Simulation summary

At the r2SCAN level, YIn(AsO4)2 [I-4m2] (temp. 600 K) shows an a-axis phonon thermal conductivity κph of 2.7 W m-1 K-1, a lattice thermal conductivity κl in the b direction of 2.7 W m-1 K-1 and a lattice part of the thermal conductivity along c of 3.5 W m-1 K-1.
According to r²SCAN+U, Mn2V3O8 [C2/m] (temp. 600 K) has a phononic part of the thermal conductivity of 3.0 W m-1 K-1, an isotopically pure lattice thermal conductivity of 3.0 W m-1 K-1, a polycrystalline lattice thermal conductivity (100 nm grain size) of 2.6 W m-1 K-1, a lattice thermal diffusivity αL of 0.87 mm²/s, a CV/V of 3.49 MJ/(m³ K) and an anharmonic linewidth/frequency (heat-capacity-weighted, %) of 7.3.
At the r²SCAN+rVV10 level, sudovikovite (PtSe2) (temp. 600 K) shows an a-axis phonon thermal conductivity κph of 26 W m-1 K-1, a lattice thermal conductivity κl in the b direction of 26 W m-1 K-1 and a lattice part of the thermal conductivity along c of 1.4 W m-1 K-1.
According to r2SCAN, Al5As3Se3 [Pmm2] (temp. 300 K) has an a-axis phonon thermal conductivity κph of 24 W m-1 K-1, a lattice thermal conductivity κl in the b direction of 9.7 W m-1 K-1 and a lattice part of the thermal conductivity along c of 14 W m-1 K-1.